calcium lanthanum telluride (CaLa₂Te₃) (#164) by r2SCAN+rVV10 → reflectance (λ = 450 nm) 17 %, reflectance (λ = 550 nm) 15 %, reflectance (λ = 633 nm) 19 %, reflectance (λ = 650 nm) 19 %
quadruple perovskite CaMn₃V₄O₁₂ by DFT-r2SCAN → formation energy from the elements -2.57 eV/atom
magnesium telluride (Mg₂Te₃) (#15) by r2SCAN+rVV10 → 1D u_rms(Mg) at 298 K 0.147 Å, 1D u_rms(Te) at 298 K 0.125 Å
Mn₂CrGeS₆ (#146), temp. 300 K by DFT-r2SCAN → frequency at 50% cumulative lattice thermal conductivity for 100 nm grains 69 cm^-1, frequency at 90% cumulative lattice thermal conductivity for 100 nm grains 161 cm^-1
cobalt lithium gallium germanide (Co₄LiGaGe₂) (#123) by DFT-r2SCAN → formation energy from the elements -0.12 eV/atom
LiTlBaCl4 (P21/m) by r2SCAN+rVV10 → cell volume per atom 27.7 Å³/atom
vanadium aluminium carbide (V₂AlC) (#166) by DFT-r2SCAN → N(EF) 0.88 per eV per atom
intermetallic Ni₆IrZn₃ (#11) by DFT-r2SCAN → N(EF) 0.73 per eV per atom